Computed values

When monoclinic CrCuCaSe₃ [P2₁/m] is calculated with r²SCAN, the electron density of states mass is 2.6 m_e, the effective density of conduction states at 300 K is 1e+20 per cm³, the distance to the next conduction band of its spin is 0.15 eV, the hole mass is 0.83 m_e, the hole density of states mass is 1.9 m_e and the effective density of valence states at 300 K is 6.4e+19 per cm³. We ran r²SCAN+U on Ce2PuO4Se [P4/mmm] and found that its electron density of states mass is 13 m_e, its effective density of conduction states at 300 K is 1.2e+21 per cm³, its distance to the next conduction band of its spin is 0.00 eV, its hole mass is 6.5 m_e, its hole density of states mass is 8.8 m_e and its effective density of valence states at 300 K is 6.6e+20 per cm³. When CaZnOS [P63mc] is calculated with r²SCAN, the electron density of states mass is 0.29 m_e, the effective density of conduction states at 300 K is 3.9e+18 per cm³, the distance to the next conduction band is 0.58 eV, the hole mass is 1.0 m_e, the hole density of states mass is 1.8 m_e and the effective density of valence states at 300 K is 6.1e+19 per cm³. When trigonal ThKRbBr₆ [P-31c] is calculated with r²SCAN+rVV10, the electron density of states mass is 31 m_e, the effective density of conduction states at 300 K is 4.3e+21 per cm³, the distance to the next conduction band is 0.00 eV, the hole mass is 6.4 m_e, the hole density of states mass is 10 m_e and the effective density of valence states at 300 K is 8.4e+20 per cm³. We ran r²SCAN on triclinic N₂H₇Zn₄P₃O₁₂ [P-1] and found that its electron density of states mass is 0.49 m_e, its effective density of conduction states at 300 K is 8.6e+18 per cm³, its distance to the next conduction band is 0.51 eV, its hole mass is 13 m_e, its hole density of states mass is 8.4 m_e and its effective density of valence states at 300 K is 6.1e+20 per cm³. When tetragonal Bi₂HoO₄Br [P4/mmm] is calculated with r²SCAN, the electron density of states mass is 0.28 m_e, the effective density of conduction states at 300 K is 3.7e+18 per cm³, the distance to the next conduction band is 2.05 eV, the hole mass is 0.98 m_e, the hole density of states mass is 1.9 m_e and the effective density of valence states at 300 K is 6.5e+19 per cm³. We ran r²SCAN on monoclinic Cd₂Na₄Si₃O₁₀ [C2/c] and found that its electron density of states mass is 0.45 m_e, its effective density of conduction states at 300 K is 7.6e+18 per cm³, its distance to the next conduction band is 0.43 eV, its hole mass is 3.8 m_e, its hole density of states mass is 4.9 m_e and its effective density of valence states at 300 K is 2.7e+20 per cm³. We ran r²SCAN on monoclinic CuBaAs₂O₇ [P2₁/c] and found that its electron density of states mass is 19 m_e, its effective density of conduction states at 300 K is 2.2e+21 per cm³, its distance to the next conduction band of its spin is 0.00 eV, its hole mass is 18 m_e, its hole density of states mass is 12 m_e and its effective density of valence states at 300 K is 1e+21 per cm³. We ran r²SCAN+rVV10 on monoclinic InRb₃Br₆ [P2₁/c] and found that its electron density of states mass is 0.72 m_e, its effective density of conduction states at 300 K is 1.5e+19 per cm³, its distance to the next conduction band is 0.15 eV, its hole mass is 11 m_e, its hole density of states mass is 12 m_e and its effective density of valence states at 300 K is 1e+21 per cm³. We ran r²SCAN+U on monoclinic AmNi₄O₈ [C2/m] and found that its electron density of states mass is 2.3 m_e, its effective density of conduction states at 300 K is 9e+19 per cm³, its distance to the next conduction band of its spin is 0.18 eV, its distance to the conduction bottom of the other spin is 0.50 eV, its hole mass is 2.5 m_e and its hole density of states mass is 1.6 m_e. We ran r²SCAN+rVV10 on tetragonal Tl₆SCl₄ [P4/mnc] and found that its electron density of states mass is 0.35 m_e, its effective density of conduction states at 300 K is 5.2e+18 per cm³, its distance to the next conduction band is 0.16 eV, its hole mass is 0.31 m_e, its hole density of states mass is 0.53 m_e and its effective density of valence states at 300 K is 9.6e+18 per cm³. When Li3YBr6 [C2] is calculated with r²SCAN+rVV10, the electron density of states mass is 3.2 m_e, the effective density of conduction states at 300 K is 1.5e+20 per cm³, the distance to the next conduction band is 0.06 eV, the hole mass is 1.9 m_e, the hole density of states mass is 3.0 m_e and the effective density of valence states at 300 K is 1.3e+20 per cm³. When monoclinic Gd₅O₁₀Se₂Br₃ [C2/m] is calculated with r²SCAN, the electron density of states mass is 4.6 m_e, the effective density of conduction states at 300 K is 2.5e+20 per cm³, the distance to the next conduction band of its spin is 0.10 eV, the hole mass is 6.8 m_e, the hole density of states mass is 7.6 m_e and the effective density of valence states at 300 K is 5.3e+20 per cm³. We ran r²SCAN on orthorhombic MnGd₂N₃ [Immm] and found that its electron density of states mass is 2.6 m_e, its effective density of conduction states at 300 K is 1.1e+20 per cm³, its distance to the next conduction band of its spin is 1.10 eV, its hole mass is 1.0 m_e, its hole density of states mass is 1.2 m_e and its effective density of valence states at 300 K is 3.1e+19 per cm³. We ran r²SCAN on Nd2ONBr [P3m1] and found that its electron density of states mass is 0.81 m_e, its effective density of conduction states at 300 K is 1.8e+19 per cm³, its distance to the next conduction band is 1.62 eV, its hole mass is 3.6 m_e, its hole density of states mass is 13 m_e and its effective density of valence states at 300 K is 1.1e+21 per cm³. We ran r²SCAN+rVV10 on triclinic C₁₁H₁₀N₂O₆ [P-1] and found that its electron density of states mass is 15 m_e, its effective density of conduction states at 300 K is 1.4e+21 per cm³, its distance to the next conduction band is 0.10 eV, its hole density of states mass is 18 m_e, its effective density of valence states at 300 K is 1.8e+21 per cm³ and its distance to the next valence band is 0.05 eV. We ran r²SCAN+rVV10 on rhombohedral PdRaCl₆ [R-3m] and found that its electron density of states mass is 3.1 m_e, its effective density of conduction states at 300 K is 1.4e+20 per cm³, its distance to the next conduction band is 0.00 eV, its hole mass is 1.6 m_e, its hole density of states mass is 1.8 m_e and its effective density of valence states at 300 K is 5.8e+19 per cm³. We ran r²SCAN+U on trigonal Rh₂FeBa₄O₉ [P321] and found that its electron density of states mass is 6.2 m_e, its effective density of conduction states at 300 K is 3.8e+20 per cm³, its distance to the next conduction band of its spin is 0.01 eV, its distance to the conduction bottom of the other spin is 0.01 eV, its hole mass is 8.2 m_e and its hole density of states mass is 8.8 m_e. We ran r²SCAN+rVV10 on orthorhombic Ag₂RbPSe₄ [I222] and found that its electron density of states mass is 0.82 m_e, its effective density of conduction states at 300 K is 1.9e+19 per cm³, its distance to the next conduction band is 1.35 eV, its hole mass is 0.40 m_e, its hole density of states mass is 0.39 m_e and its effective density of valence states at 300 K is 6.1e+18 per cm³. We ran r²SCAN on monoclinic Nd₅As₂O₁₀Cl [C2/m] and found that its electron density of states mass is 0.80 m_e, its effective density of conduction states at 300 K is 1.8e+19 per cm³, its distance to the next conduction band is 0.31 eV, its hole mass is 5.0 m_e, its hole density of states mass is 7.6 m_e and its effective density of valence states at 300 K is 5.3e+20 per cm³. When monoclinic CuBiSrOSe₂ [P2₁/m] is calculated with r²SCAN, the electron density of states mass is 1.7 m_e, the effective density of conduction states at 300 K is 5.8e+19 per cm³, the distance to the next conduction band is 0.16 eV, the hole mass is 1.8 m_e, the hole density of states mass is 3.3 m_e and the effective density of valence states at 300 K is 1.5e+20 per cm³. We ran r²SCAN on Mg5CrS6 [C2/m] and found that its electron density of states mass is 5.8 m_e, its effective density of conduction states at 300 K is 3.5e+20 per cm³, its distance to the next conduction band of its spin is 1.00 eV, its hole mass is 2.5 m_e, its hole density of states mass is 3.8 m_e and its effective density of valence states at 300 K is 1.9e+20 per cm³. When orthorhombic Ge₄TeSe₃ [Pmn2₁] is calculated with r²SCAN+rVV10, the electron density of states mass is 0.75 m_e, the effective density of conduction states at 300 K is 1.6e+19 per cm³, the distance to the next conduction band is 0.00 eV, the hole mass is 0.18 m_e, the hole density of states mass is 1.0 m_e and the effective density of valence states at 300 K is 2.7e+19 per cm³. When monoclinic C₄H₁₆As₂N₂O₈ [P2₁/c] is calculated with r²SCAN+rVV10, the electron density of states mass is 0.75 m_e, the effective density of conduction states at 300 K is 1.6e+19 per cm³, the distance to the next conduction band is 0.61 eV, the hole mass is 20 m_e, the hole density of states mass is 16 m_e and the effective density of valence states at 300 K is 1.5e+21 per cm³.